First-principles data

1. amorphous Si3N4, electrons trapped by the film itself, mean over sites: hybrid DFT (HSE06) (remark: this method missed its lab check in oxides; a learned potential made the glass) vertical transition level (-1 → 0) relative to the valence band maximum 1.39 eV, vertical charge transition level below the CBM, charge -1 to 0 2.82 eV, vertical transition level (-2 → -1) relative to the valence band maximum 1.43 eV, vertical charge transition level below the CBM, charge -2 to -1 2.78 eV